Ta$_{3}$MoSi$_{2}$C$_{2}$ [P3m1, trigonal]
functional: DFT (PBEsol)
resistivity ρ at 300 K: 27.2 μΩ-cm

BaSr(SO$_{3}$)$_{2}$ [C2/c, monoclinic]
functional: DFT (r2SCAN)
electron density-of-states effective mass: 3.8 m₀
N$_{C}$ (300 K): 1.8e+20 cm^-3
energy separation to the next conduction band: 0.06 eV
effective hole mass: 3.3 m₀
DOS effective mass m*$_{DOS}$ (holes): 5.7 m₀
VB effective density of states at room temperature: 3.4e+20 cm^-3

RbGdSeS [R3m, rhombohedral]
functional: r²SCAN+rVV10
CBM effective mass: 0.64 m₀

Fe$_{6}$ZnGe [P4/mmm, tetragonal]
functional: hybrid DFT (HSE06)
remark: doubtful: it relaxed to a cell whose proportions differ from the given one's by over 8%
calculated energy gap: 0.00 eV